r2SCAN+rVV10 gives Y2PdSb2 (P63mc) a palladium electric field gradient (V_zz) of 2.37 ×10²¹ V/m², an asymmetry parameter η of the Pd EFG tensor of 0.00, a Pd quadrupolar coupling constant C_Q (absolute value) of 37.8 MHz and a highest-frequency Pd NQR line of 11.4 MHz.

r2SCAN+rVV10 gives Cs3Sc3TiS8 (R-3m) a cesium electric field gradient (V_zz) of -19.3 ×10²¹ V/m², an asymmetry parameter η of the Cs EFG tensor of 0.38, a Cs quadrupolar coupling constant C_Q (absolute value) of 1.60 MHz, a highest-frequency Cs NQR line of 0.338 MHz, a scandium electric field gradient (V_zz) of -0.82 ×10²¹ V/m² and an asymmetry parameter η of the Sc EFG tensor of 0.93.

r2SCAN gives AsCu₂LiSe₄ (I4̄2m, tetragonal) a selenium electric field gradient (V_zz) of 46.1 ×10²¹ V/m² and an asymmetry parameter η of the Se EFG tensor of 0.26.

r2SCAN predicts that Ga₂La₂OSc₂ (I4/mmm, tetragonal) has a lanthanum electric field gradient (V_zz) of 4.59 ×10²¹ V/m², an asymmetry parameter η of the La EFG tensor of 0.00, a La quadrupolar coupling constant C_Q (absolute value) of 22.8 MHz, a highest-frequency La NQR line of 4.89 MHz, a scandium electric field gradient (V_zz) of -1.59 ×10²¹ V/m² and an asymmetry parameter η of the Sc EFG tensor of 0.43.

r2SCAN predicts that Ni4PdAlAs (P4/mmm) has a nickel electric field gradient (V_zz) of 0.86 ×10²¹ V/m², an asymmetry parameter η of the Ni EFG tensor of 0.73, a Ni quadrupolar coupling constant C_Q (absolute value) of 3.37 MHz, a highest-frequency Ni NQR line of 1.82 MHz, an aluminum electric field gradient (V_zz) of -0.12 ×10²¹ V/m² and an asymmetry parameter η of the Al EFG tensor of 0.00.

r2SCAN gives Am₂Fr₂KO₁₄Si₄ (Cmmm, orthorhombic) a silicon electric field gradient (V_zz) of 2.39 ×10²¹ V/m² and an asymmetry parameter η of the Si EFG tensor of 0.89.

r2SCAN predicts that CaF₆GaLi (P3̄1c, trigonal) has a fluorine electric field gradient (V_zz) of 8.23 ×10²¹ V/m² and an asymmetry parameter η of the F EFG tensor of 0.36.

r2SCAN predicts that BCaRu₂Sn₂ (P4/mmm, tetragonal) has a calcium electric field gradient (V_zz) of -0.38 ×10²¹ V/m², an asymmetry parameter η of the Ca EFG tensor of 0.00, a Ca quadrupolar coupling constant C_Q (absolute value) of 0.373 MHz, a highest-frequency Ca NQR line of 0.080 MHz, a ruthenium electric field gradient (V_zz) of -4.37 ×10²¹ V/m² and an asymmetry parameter η of the Ru EFG tensor of 0.70.

r2SCAN+rVV10 gives BiLaSn₂ (P4/mmm, tetragonal) a lanthanum electric field gradient (V_zz) of 2.02 ×10²¹ V/m², an asymmetry parameter η of the La EFG tensor of 0.00, a La quadrupolar coupling constant C_Q (absolute value) of 10.1 MHz, a highest-frequency La NQR line of 2.16 MHz, a tin electric field gradient (V_zz) of 18.5 ×10²¹ V/m² and an asymmetry parameter η of the Sn EFG tensor of 0.00.

r2SCAN+U+rVV10 predicts that Br₁₂Cs₄Ge₃Mn (Im3̄m, cubic) has a cesium electric field gradient (V_zz) of -0.48 ×10²¹ V/m², an asymmetry parameter η of the Cs EFG tensor of 0.01, a Cs quadrupolar coupling constant C_Q (absolute value) of 0.040 MHz, a highest-frequency Cs NQR line of 0.009 MHz, a manganese electric field gradient (V_zz) of 0.00 ×10²¹ V/m² and a germanium electric field gradient (V_zz) of 3.03 ×10²¹ V/m².

r2SCAN gives LaNOSr (Pmma, orthorhombic) a nitrogen electric field gradient (V_zz) of -1.26 ×10²¹ V/m², an asymmetry parameter η of the N EFG tensor of 0.49, a N quadrupolar coupling constant C_Q (absolute value) of 0.622 MHz and a highest-frequency N NQR line of 0.543 MHz.

r2SCAN predicts that Cs₂V₂O₆·H₂O (Pbcm, orthorhombic) has a vanadium electric field gradient (V_zz) of -3.77 ×10²¹ V/m², an asymmetry parameter η of the V EFG tensor of 0.66, a V quadrupolar coupling constant C_Q (absolute value) of 4.75 MHz, a highest-frequency V NQR line of 0.970 MHz, a hydrogen electric field gradient (V_zz) of 3.64 ×10²¹ V/m² and an asymmetry parameter η of the H EFG tensor of 0.11.

r2SCAN gives F₄Sn (I4₁/a, tetragonal) a tin electric field gradient (V_zz) of 3.72 ×10²¹ V/m², an asymmetry parameter η of the Sn EFG tensor of 0.00, a fluorine electric field gradient (V_zz) of 12.3 ×10²¹ V/m² and an asymmetry parameter η of the F EFG tensor of 0.60.

r2SCAN gives BaMnGa3 (Pm-3m) a barium electric field gradient (V_zz) of 0.00 ×10²¹ V/m², a manganese electric field gradient (V_zz) of 0.00 ×10²¹ V/m², a gallium electric field gradient (V_zz) of -15.7 ×10²¹ V/m², an asymmetry parameter η of the Ga EFG tensor of 0.00, a Ga quadrupolar coupling constant C_Q (absolute value) of 64.9 MHz and a highest-frequency Ga NQR line of 32.4 MHz.

r2SCAN+rVV10 predicts that LiC3O3N3H3Cl (R3m) has a lithium electric field gradient (V_zz) of 0.069 ×10²¹ V/m², an asymmetry parameter η of the Li EFG tensor of 0.00, a Li quadrupolar coupling constant C_Q (absolute value) of 0.067 MHz, a highest-frequency Li NQR line of 0.033 MHz, a carbon electric field gradient (V_zz) of 2.53 ×10²¹ V/m² and an asymmetry parameter η of the C EFG tensor of 0.52.

r2SCAN+rVV10 gives AuI₄Sb (C2/c, monoclinic) an antimony electric field gradient (V_zz) of 1.59 ×10²¹ V/m², an asymmetry parameter η of the Sb EFG tensor of 0.05, a Sb quadrupolar coupling constant C_Q (absolute value) of 20.9 MHz and a highest-frequency Sb NQR line of 6.27 MHz.

r2SCAN gives LaO₆RhTe (P3̄1c, trigonal) a lanthanum electric field gradient (V_zz) of -12.4 ×10²¹ V/m², an asymmetry parameter η of the La EFG tensor of 0.00, a La quadrupolar coupling constant C_Q (absolute value) of 61.8 MHz, a highest-frequency La NQR line of 13.3 MHz, a rhodium electric field gradient (V_zz) of -0.99 ×10²¹ V/m² and an asymmetry parameter η of the Rh EFG tensor of 0.00.

r2SCAN+rVV10 gives Br₈Ce₂Sn (C2/m, monoclinic) a tin electric field gradient (V_zz) of 6.21 ×10²¹ V/m² and an asymmetry parameter η of the Sn EFG tensor of 0.11.

r2SCAN+rVV10 gives SrPdBi (I41md) a strontium electric field gradient (V_zz) of -1.26 ×10²¹ V/m², an asymmetry parameter η of the Sr EFG tensor of 0.31, a Sr quadrupolar coupling constant C_Q (absolute value) of 9.31 MHz, a highest-frequency Sr NQR line of 1.54 MHz, a palladium electric field gradient (V_zz) of 8.36 ×10²¹ V/m² and an asymmetry parameter η of the Pd EFG tensor of 0.04.

r2SCAN+rVV10 gives C₂H₁₂B₂N₂ (P2₁/c, monoclinic) a carbon electric field gradient (V_zz) of 4.22 ×10²¹ V/m², an asymmetry parameter η of the C EFG tensor of 0.59, a boron electric field gradient (V_zz) of 1.38 ×10²¹ V/m², an asymmetry parameter η of the B EFG tensor of 0.25, a B quadrupolar coupling constant C_Q (absolute value) of 1.35 MHz and a highest-frequency B NQR line of 0.684 MHz.

r2SCAN gives AgPd₁₂Sn₃ (P4/mmm, tetragonal) a silver electric field gradient (V_zz) of 0.64 ×10²¹ V/m² and an asymmetry parameter η of the Ag EFG tensor of 0.00.

r2SCAN gives Ba₂GaIr₂Sn₃ (Cm, monoclinic) a gallium electric field gradient (V_zz) of 11.1 ×10²¹ V/m², an asymmetry parameter η of the Ga EFG tensor of 0.03, a Ga quadrupolar coupling constant C_Q (absolute value) of 46.1 MHz and a highest-frequency Ga NQR line of 23.0 MHz.

r2SCAN gives AgCuMg₆ (I4/mmm, tetragonal) a copper electric field gradient (V_zz) of 0.78 ×10²¹ V/m², an asymmetry parameter η of the Cu EFG tensor of 0.00, a Cu quadrupolar coupling constant C_Q (absolute value) of 4.14 MHz, a highest-frequency Cu NQR line of 2.07 MHz, a silver electric field gradient (V_zz) of 1.96 ×10²¹ V/m² and an asymmetry parameter η of the Ag EFG tensor of 0.00.

r2SCAN gives AcAlO₆Te (P3̄1c, trigonal) an aluminum electric field gradient (V_zz) of 0.23 ×10²¹ V/m², an asymmetry parameter η of the Al EFG tensor of 0.00, an Al quadrupolar coupling constant C_Q (absolute value) of 0.801 MHz, a highest-frequency Al NQR line of 0.240 MHz, an actinium electric field gradient (V_zz) of -32.2 ×10²¹ V/m² and an asymmetry parameter η of the Ac EFG tensor of 0.00.